Simulation summary

| Compound | Space group | System | Functional | Remark | Result | experimental value |
|---|---|---|---|---|---|---|
| ScZr$_4$Te$_8$ | R-3m, No. 166 | (0001) surface | r²SCAN | - | surface formation energy 0.3 J m-2 | - |
| RhH | Fm-3m, No. 225 | - | r²SCAN | - | shear modulus G 90.6 GPa; elastic modulus 242 GPa; Poisson's ratio (μ) 0.33; density 10.6 g/cc; B 242 GPa; Ranganathan–Ostoja-Starzewski anisotropy index 0.14 | - |
| dmitryivanovite (CaAl$_2$O$_4$) | - | at 300 kelvin | r²SCAN | - | median phonon MFP for thermal transport 12 nm; median velocity of the phonons responsible for heat conduction 3.2 km/s; thermal-conductivity-weighted median phonon lifetime 3.8 ps | - |
| BaBS$_3$ | P1, No. 1 | - | r2SCAN and r2SCAN+rVV10 | - | largest linear electro-optic coefficient 4.21 pm/V; maximum electro-optic figure of merit n³r 38.3 pm/V; maximum electro-optic figure of merit n³r/ε (ε along the field) 3.75 pm/V | - |
| Ba$_2$Mn$_2$P$_2$N | C2/m, No. 12 | - | r²SCAN | - | C$_{11}$ 133 GPa; C$_{12}$ 18.2 GPa; C$_{13}$ 25.8 GPa; C$_{22}$ 101 GPa; C$_{23}$ 43.9 GPa; C$_{33}$ 87.6 GPa | - |
| BaYAuSe$_2$S | Cmcm, No. 63 | - | r2SCAN+rVV10 | - | hull distance 28 meV per atom; cohesive energy per atom 4.94 eV/atom; density 6.71 g/cc; SOC-corrected formation energy -1.793 eV/atom | - |
| CdGeP$_2$ chalcopyrite | - | - | PBE0 | - | unit-cell parameter a 5.756 Å; unit-cell edge length c 10.833 Å | a = 5.741, c = 10.775 Å (chalcopyrite, 298 K) |
| BaYF5 | C2/c | electrons | r2SCAN with spin–orbit coupling | - | Seebeck coefficient at 900 K and a carrier concentration of 1e+18 cm⁻³ -806 uV/K; Seebeck coefficient at 900 K and a carrier concentration of 1e+19 cm⁻³ -607 uV/K; Seebeck coefficient at 900 K and a carrier concentration of 1e+20 cm⁻³ -409 uV/K; Seebeck coefficient at 900 K and a carrier concentration of 1e+21 cm⁻³ -209 uV/K | - |
| Ba2SnSe2S2 | P21/m | - | r2SCAN+rVV10 | - | root mean square displacement (RMSD) of Se along the crystallographic a axis at 298 K 0.134 Å; rms displacement of Se along the b axis at 298 K 0.187 Å; √⟨u_c²⟩ of Se at 298 K 0.111 Å; root mean square displacement (RMSD) of S along the crystallographic a axis at 298 K 0.123 Å; rms displacement of S along the b axis at 298 K 0.106 Å; √⟨u_c²⟩ of S at 298 K 0.126 Å | - |
| Na$_2$LiI$_2$Br | Cmc2$_1$, No. 36 | - | r2SCAN+rVV10 shifted to the HSE06 gap | - | absorption threshold for vertical transitions at α = 1 μm⁻¹ 5.08 eV; computed energy difference ΔE (absorption onset minus band gap) 0.03 eV; absorption threshold for vertical transitions at α = 10 μm⁻¹ 5.91 eV; absorption coefficient at 589 nm from direct transitions 0.00 per μm; photovoltaic efficiency limit of a 0.5 μm film from direct optical transitions 0.0 % | - |
| Sc$_2$Ni$_2$Sn | P4/mbm, No. 127 | - | r²SCAN | - | unscreened intraband plasma energy 4.30 eV; minimum unscreened ħω_p over polarizations 3.08 eV; lowest bulk plasmon energy 14.70 eV; −ε$_1$/ε$_2$ at 633 nm 0.05; total solar absorptance of an opaque surface 40 %; visible light transmission (VLT) through a 10 nm film 24 % | - |
| Y$_3$Ag$_3$ZrTe$_8$ | R-3m, No. 166 | - | r2SCAN+rVV10 | - | Pugh's ductility index (B/G) 2.94; longitudinal wave velocity 3.32 km/s; sound velocity v$_T$ (shear mode) 1.60 km/s; average sound velocity 1.80 km/s; θ$_D$ 173 K; lower limit of lattice thermal conductivity 0.38 W/mK | - |
| LaAs$_2$P$_3$ | P2$_1$/m, No. 11 | - | r²SCAN | - | compression modulus 47 GPa | - |
| wurtzite CdS | - | uniaxial strain ε = -0.5% along [1-100] | HSE | - | electron band mass 0.17 m_e | unstrained CdS (P63mc): electron mass 0.2 m_e (300 K) |
| Co$_6$CdHg$_2$Si$_3$ | Cmmm, No. 65 | - | GGA-PBEsol | - | lowest zone-centre optic mode frequency (negative when imaginary) 84.17 cm⁻¹ | - |
| simple cubic Sn | - | - | r²SCAN | - | intraband plasma frequency 10.51 eV; root mean square (RMS) electron velocity on the Fermi surface 14.9 ×10⁵ m/s; interconnect figure of merit ρλ 6.95 ×10⁻¹⁶ Ω m² | - |
| SrCaPt$_2$Ga$_4$ | Amm2, No. 38 | - | r²SCAN | - | formation energy from the elements -0.8 eV/atom | - |
| Sc$_5$Mg$_2$Rh$_2$Ga | P4/mbm, No. 127 | - | r²SCAN | - | principal component of the electric field gradient at the magnesium site -0.55 ×10²¹ V/m²; magnesium electric field gradient (EFG) asymmetry parameter 0.82; abs(C$_Q$) for Mg 2.65 MHz; highest Mg NQR frequency 0.723 MHz; principal component of the electric field gradient at the rhodium site 6.74 ×10²¹ V/m²; rhodium electric field gradient (EFG) asymmetry parameter 0.78 | - |
| Hf$_3$Cu$_4$Sn$_4$ | I-42m, No. 121 | - | r²SCAN | - | Re(ε) at 633 nm 5.1; imaginary part of the dielectric function at 633 nm 23 | - |
| Ca$_2$YHfSb$_4$ | P2/m, No. 10 | - | r2SCAN+rVV10 | - | wavelength of the dip in R(λ) 460 nm; minimum reflectance of the dip 27 % | - |
| Hf$_3$Ni$_4$As$_4$ | Pm, No. 6 | - | r²SCAN | - | C$_{46}$ 0.6 GPa | - |
| Mn$_2$OsN | P-6m2, No. 187 | - | r²SCAN | - | max. atomic moment 2.60 μB; saturation magnetisation μ_0M_s 0.00 T; absolute DOS spin polarization at E$_F$ 0.00 %; E(lowest non-FM order) − E(FM) -238 meV per magnetic atom | - |
| V$_{10}$Ge$_7$ | P-31m, No. 162 | - | r²SCAN | - | mean atomic volume 14 A^3/atom | - |
| InGa$_3$AsSb$_3$ | R3m, No. 160 | (11-20) surface, 4.3 Å slab | PET-OMat-S (machine-learned potential) | - | surface formation energy 0.3 J m-2 | - |
| Sr$_2$MnS$_2$F$_2$ | P-4m2, No. 115 | - | r²SCAN | - | Pugh's ductility index (B/G) 1.80; longitudinal wave velocity 5.17 km/s; sound velocity v$_T$ (shear mode) 2.92 km/s; average sound velocity 3.25 km/s; θ$_D$ 359 K; lower limit of lattice thermal conductivity 0.84 W/mK | - |
| CaMnP2O7 | P-1 | - | r2SCAN+U | - | n-type DOS effective mass 0.52 m_e; conduction band effective density of states N$_c$ at 300 K 9.4e+18 per cm³; spacing of the two lowest conduction bands in the spin channel of the CBM 0.44 eV; effective mass of a hole (m*$_h$) 43 m_e; hole DOS effective mass 18 m_e; N$_v$ at 300 K 1.9e+21 per cm³ | - |
| Na$_3$SnSi$_3$O$_9$F | C2/m, No. 12 | positive charge carriers (holes) | HSE06 with spin–orbit coupling | The holes are so heavy that they may hop rather than move in bands, which the calculation assumes | Seebeck coefficient at 900 K and a carrier concentration of 1e+18 cm⁻³ 785 uV/K; Seebeck coefficient at 900 K and a carrier concentration of 1e+19 cm⁻³ 587 uV/K; Seebeck coefficient at 900 K and a carrier concentration of 1e+20 cm⁻³ 389 uV/K; Seebeck coefficient at 900 K and a carrier concentration of 1e+21 cm⁻³ 192 uV/K | - |
| PdAu$_3$ | I4/mmm, No. 139 | - | r²SCAN | - | magnetization M 0.0 μ_B/atom | - |
| CsNbN$_2$ | Fd-3m, No. 227 | - | HSE | - | electronic dielectric constant 6.09; refractive index (RI) 2.47; optical birefringence 0.000; normal-incidence reflectivity from ε$_∞$ 0.179; electronic polarizability 13.2 Å³ per formula unit | - |
| Zr$_2$NiAl$_5$ | Pbam, No. 55 | - | r²SCAN | - | computed bandgap 0.0 eV | - |
| Ba$_3$Zn$_2$As$_2$P$_2$ | C2/m, No. 12 | - | r2SCAN+rVV10 | - | shear modulus G 30.4 GPa; elastic modulus 75.5 GPa; Poisson's ratio (μ) 0.24; density 5.23 g/cc; B 48.5 GPa; Ranganathan–Ostoja-Starzewski anisotropy index 0.33 | - |
| K$_2$RaSnPo$_4$ | I-42m, No. 121 | - | r2SCAN+rVV10 | - | average Bader volume of K 22.8 Å³; average Bader volume of Ra 34.7 Å³; average Bader volume of Sn 27.8 Å³; average Bader volume of Po 53.1 Å³ | - |